First-principles data

At the DFT-PBEsol level, YCuOTe [P4/nmm] shows a wavenumber of the lowest-lying optical phonon at the Brillouin zone centre (negative if imaginary) of 60.13 cm⁻¹, a mean coefficient of linear thermal expansion at T = 300 K of 14.37 ppm/°C, a Grüneisen γ(300 K) of 1.695, a Cp at 300 K of 92.24 J/(mol K) and a standard entropy at 298.15 K of 134.60 J/(mol K).